First-principles data

With PBEsol, we obtain for lithium chromium fluoride (LiCrF4) in P2/m a cell volume V (Z = 1) of 64.40 Å³.
Calculations on WMoO6 in Cmcm with SevenNet-l3i5 (machine-learned potential) yield a unit cell volume (32 atoms) of 467.3 Å³.
With r²SCAN+U, we obtain for cesium copper fluoride (CsCuF4) in I4/mcm a unit cell volume (Z = 4) of 470.4 Å³.
With PBEsol, we obtain for CaS in R3m a unit cell volume (hexagonal axes) of 272.1 Å³ and a number of atoms in the cell of 12.
Calculations on tin silicide (SnSi2) in C2/m with PET-OMat-S (machine-learned potential) yield a volume of the conventional unit cell (Z = 4) of 298.7 Å³.
Calculations on hafnium zirconium niobium selenide (HfZr2NbSe8) in Pmm2 with PBE yield a unit cell volume (Z = 1) of 284.5 Å³ and a volume per atom of 23.71 Å³.
Calculations on AgScF4 in P4/mmm with PET-MAD-S 1.6+D3(BJ) (machine-learned potential) yield a unit cell volume (Z = 1) of 74.47 Å³ and a volume per atom of 12.41 Å³.
With revPBE, we obtain for hafnium zirconium niobium nitride (HfZrNbN3) in Imm2 a volume of the conventional unit cell (Z = 2) of 141.4 Å³.
Calculations on zinc nickel chromium selenide (ZnNiCr4Se8) in F-43m with PBE (remark: doubtful) yield a conventional cell volume (Z = 4) of 1140 Å³ and a volume per atom of 20.36 Å³.
With PBEsol, we obtain for Cu5In intermetallic in R32 a unit cell volume (hexagonal axes) of 231.3 Å³ and a number of atoms in the cell of 18.
Calculations on Sc5Tl3 in P4/mmm with MACE-MPA-0 (machine-learned potential) (remark: doubtful: it relaxed to a cell whose proportions differ from the given one's by over 8%) yield a unit-cell volume of 193.6 Å³, a number of formula units Z of 1 and a volume per atom of 24.20 Å³.
Calculations on InB3N3P in Pmm2 with PBE+D3(BJ) yield a unit cell volume (8 atoms) of 101.4 Å³.
With r²SCAN+rVV10, we obtain for titanium nitride (Ti5N) in C2/c a cell volume V (Z = 4) of 358.3 Å³.
With vdW-DF3-opt1, we obtain for ZrPdAuSn intermetallic in F-43m a unit cell volume of 298.3 Å³ and a number of atoms in the cell of 16.
With r²SCAN+rVV10, we obtain for Mg2Ti6Zn intermetallic in Fmmm a cell volume V (Z = 4) of 635.8 Å³.
Calculations on ScZrRuIn intermetallic in P4mm with PET-MAD-S 1.6 (machine-learned potential) yield a conventional cell volume of 79.63 Å³ and a number of atoms in the cell of 4.
With N12, we obtain for Hf5Mn4Ru intermetallic in P4/mmm a unit cell volume of 154.7 Å³ and a number of atoms in the cell of 10.
With r2SCAN, we obtain for BaCuSi in P63/mmc a cell volume V (Z = 2) of 150.8 Å³.
Calculations on ZnSnSeTe in P3m1 with r2SCAN yield a conventional cell volume of 132.9 Å³ and a number of atoms in the cell of 4.
With r2SCAN, we obtain for Ba2P7I in P21/m a cell volume (Z = 2) of 545.4 Å³.
Calculations on RuNi4Pd in P4/mmm with PET-OMat-S (machine-learned potential) yield a conventional cell volume of 72.54 Å³ and a number of formula units Z of 1.
Calculations on BeHCl in C2221 with r²SCAN+rVV10 yield a unit cell volume (Z = 4) of 161.0 Å³ and a volume per atom of 13.42 Å³.
Calculations on CaZnPbAs2 in R3m with rev-vdW-DF2 yield a unit cell volume (hexagonal axes) of 388.5 Å³, a number of atoms in the cell of 15 and a volume per atom of 25.90 Å³.
With r2SCAN, we obtain for PbHfO3 in R3m a unit-cell volume (hexagonal axes, 15 atoms) of 215.9 Å³.